Simulation summary

We ran DFT (PBEsol) on orthorhombic Rb2MgHF3 (Immm) and found that its volume of the unit cell (14 atoms) is 226.4 Å³. We ran DFT (r2SCAN) on Zr5C3Sb2 (R-3m) and found that its volume of the unit cell (hexagonal axes) is 510.3 Å³, its number of atoms in the cell is 30 and its volume per atom is 17.01 Å³. We ran SevenNet-0 (machine-learned potential) on α-silver aluminate and found that its volume of the conventional unit cell (hexagonal axes, 12 atoms) is 137.0 Å³. When trigonal GaB2P3 (P3m1) is calculated with DFT (PBE), the cell volume is 87.03 Å³ and the number of atoms in the cell is 6. When hexagonal Sc4AlN3 (P63/mmc) is calculated with DFT (r2SCAN), the unit cell volume is 220.0 Å³ and the number of formula units Z is 2. We ran DFT (PBEsol) on rhombohedral Al8PAs5Sb2 (R3m) and found that its cell volume (hexagonal axes) is 1153 Å³, its number of formula units Z is 3 and its volume per atom is 24.02 Å³. When monoclinic Sn3SiO8 (C2/m) is calculated with PBEsol+D3, the cell volume V is 266.7 Å³, the number of formula units Z is 2 and the volume per atom is 11.11 Å³. When cubic Mg4P6As12S (I-43m) is calculated with hybrid DFT (HSE06), the volume of the unit cell (Z = 2) is 1193 Å³.